{"compound": "CoRaF4", "space_group": "No. 4", "method": "r2SCAN+U", "total magnetization per formula unit [Bohr magnetons]": 0.00}
{"compound": "NbAuCs2S4", "space_group": "No. 11", "method": "r2SCAN+rVV10", "total magnetization per formula unit [Bohr magnetons]": 0.00}
{"compound": "RhIr3B4", "space_group": "P63/mmc", "method": "r2SCAN", "total magnetization per formula unit [Bohr magnetons]": 0.00}
{"compound": "Rb3BiBr6", "space_group": "P21/c", "method": "PBE", "total magnetization per formula unit [Bohr magnetons]": 0.00}
{"compound": "hafnium disulfide (HfS2)", "space_group": "No. 164", "method": "PBE", "total magnetization per formula unit [Bohr magnetons]": 0.00}
{"compound": "ZnAu2La2BaSb4", "space_group": "No. 122", "method": "r2SCAN+rVV10", "total magnetization per formula unit [Bohr magnetons]": 0.00}
{"compound": "La4Mo6O23Te", "space_group": "P1", "method": "r2SCANh", "total magnetization per formula unit [Bohr magnetons]": 0.00}
{"compound": "Ag2TeO6", "space_group": "No. 12", "method": "r2SCAN", "total magnetization per formula unit [Bohr magnetons]": 0.00}
{"compound": "AgCo", "space_group": "No. 166", "method": "PBE", "remark": "another spin order may be lower", "total magnetization per formula unit [Bohr magnetons]": 1.75}
{"compound": "cadmium titanate (CdTiO3)", "space_group": "No. 14", "method": "r2SCAN", "total magnetization per formula unit [Bohr magnetons]": 0.00}
{"compound": "Al5AuSi4", "space_group": "No. 25", "method": "r2SCAN", "total magnetization per formula unit [Bohr magnetons]": 0.00}
{"compound": "Hg2Pd5Ti", "space_group": "No. 123", "method": "PBEsol", "total magnetization per formula unit [Bohr magnetons]": 0.00}
{"compound": "ScGaO", "space_group": "P-3", "method": "r2SCAN", "total magnetization per formula unit [Bohr magnetons]": 0.00}
{"compound": "Sn3GaPd2", "space_group": "No. 122", "method": "r2SCAN", "total magnetization per formula unit [Bohr magnetons]": 0.00}
{"compound": "NbTaAg2O6", "space_group": "No. 146", "method": "r2SCAN+rVV10", "total magnetization per formula unit [Bohr magnetons]": 0.00}
{"compound": "VPa3Sb5", "space_group": "No. 193", "method": "r2SCAN+rVV10", "total magnetization per formula unit [Bohr magnetons]": 6.31}